r²SCAN predicts that Hf$_2$Ni$_2$Si$_3$ (space group No. 63) has a volume of the conventional unit cell (Z = 4) of 401.0 Å³ and a volume per atom of 14.32 Å³.
AM05 gives BaAg$_2$SiSe$_2$S$_2$ (space group No. 42) a volume of the conventional unit cell (32 atoms) of 771.6 Å³.
GGA-PBEsol predicts that Pb$_2$SeS (space group No. 123) has a volume of the conventional unit cell of 108.3 Å³, a number of formula units Z of 1 and a volume per atom of 27.06 Å³.
r²SCAN gives ordered Hg$_{0.25}$Zn$_{0.75}$S$_{0.75}$Se$_{0.25}$ (space group No. 156) a volume of the conventional unit cell of 174.8 Å³, a number of atoms in the cell of 8 and a volume per atom of 21.85 Å³.
GGA-PBEsol predicts that Au$_5$Al (space group No. 123) has a volume of the conventional unit cell of 100.4 Å³ and a number of atoms in the cell of 6.
MACE-MPA-0 (machine-learned potential) gives Cu$_2$NiCo (space group No. 123) a volume of the conventional unit cell of 46.06 Å³ and a number of formula units Z of 1.
MACE-MPA-0 (machine-learned potential) gives NiIr$_7$ (space group No. 139) a volume of the conventional unit cell of 225.4 Å³ and a number of atoms in the cell of 16.
GGA-PBEsol predicts that ordered BaMg$_2$Zn$_{0.5}$Cd$_{0.5}$Cu (space group No. 99) has a volume of the conventional unit cell of 495.2 Å³, a number of atoms in the cell of 20 and a volume per atom of 24.76 Å³.
Tersoff (force field) gives wurtzite GaAs a volume of the conventional unit cell of 90.31 Å³, a number of formula units Z of 2 and a volume per atom of 22.58 Å³.
r²SCAN gives TiAg2Al (space group Fm-3m) a volume of the conventional unit cell of 262.8 Å³, a number of atoms in the cell of 16 and a volume per atom of 16.42 Å³.
r²SCAN gives PbSe (space group No. 129) a volume of the conventional unit cell (4 atoms) of 118.1 Å³.
PET-OMAD-S (machine-learned potential) gives Mg$_4$SnGeO$_8$ (space group No. 216) a volume of the conventional unit cell of 600.7 Å³, a number of formula units Z of 4 and a volume per atom of 10.73 Å³.
r²SCAN gives SrCaCo$_4$C$_4$ (space group No. 97) a volume of the conventional unit cell of 301.8 Å³ and a number of formula units Z of 2.
r²SCANh predicts that Ba$_2$(SO$_3$)(SO$_4$) (space group No. 11) has a volume of the conventional unit cell of 339.0 Å³ and a number of formula units Z of 2.
r²SCAN predicts that Li4P2O7 (space group C2/c) has a volume of the conventional unit cell (Z = 4) of 576.2 Å³.
r²SCAN+rVV10 gives Dy3InC (space group Pm-3m) a volume of the conventional unit cell (Z = 1) of 116.8 Å³.
r²SCAN gives Al35GeAs36 (space group P-3m1) a volume of the conventional unit cell of 1306 Å³ and a number of formula units Z of 1.
r²SCAN gives HgMn$_2$Zn$_2$STe$_4$ (space group No. 1) a volume of the conventional unit cell of 578.8 Å³ and a number of atoms in the cell of 20.
r²SCAN+rVV10 predicts that Zn3O2(CO3) (space group Pmn21) has a volume of the conventional unit cell (Z = 2) of 210.2 Å³.
r²SCAN gives hexagonal La$_2$O$_2$S a volume of the conventional unit cell of 99.01 Å³ and a number of atoms in the cell of 5.
rSCAN gives Ti3Sn (space group Pm-3m) a volume of the conventional unit cell of 71.35 Å³, a number of formula units Z of 1 and a volume per atom of 17.84 Å³.
r²SCAN+rVV10 predicts that CsRbKSnBS₅ (space group #2) has a volume of the conventional unit cell (Z = 2) of 573.6 Å³.
r²SCAN+rVV10 predicts that CuCrS2 (space group P21/m) has a volume of the conventional unit cell of 128.6 Å³ and a number of atoms in the cell of 8.
r²SCAN+rVV10 gives MgSb$_2$Te$_3$I$_2$ (space group No. 164) a volume of the conventional unit cell (8 atoms) of 273.0 Å³.
r²SCAN predicts that TaCo$_2$Ni (space group No. 119) has a volume of the conventional unit cell of 97.20 Å³ and a number of formula units Z of 2.
MACE-MPA-0 (machine-learned potential) gives cubic Ag$_2$O (space group No. 224) a volume of the conventional unit cell (Z = 2) of 112.9 Å³.
AM05 predicts that D022 TiAl$_3$ (space group No. 139) has a volume of the conventional unit cell (Z = 2) of 124.4 Å³.
r²SCAN+rVV10 predicts that CsAgHfSe$_3$ (space group No. 63) has a volume of the conventional unit cell of 658.3 Å³ and a number of atoms in the cell of 24.
GGA-PBEsol gives LaPo (space group No. 225) (remark: doubtful) a volume of the conventional unit cell of 280.1 Å³ and a number of atoms in the cell of 8.
MACE-MPA-0+D3(BJ) (machine-learned potential) predicts that GaAl2PAs2 (space group Cm) has a volume of the conventional unit cell of 262.6 Å³, a number of atoms in the cell of 12 and a volume per atom of 21.89 Å³.
r²SCAN predicts that Ca3BSbO3 (space group P63/mmc) has a volume of the conventional unit cell (Z = 2) of 291.5 Å³.
GGA-PBE gives ordered Na$_{0.8}$Li$_{0.2}$Br (space group No. 139) a volume of the conventional unit cell (20 atoms) of 526.1 Å³.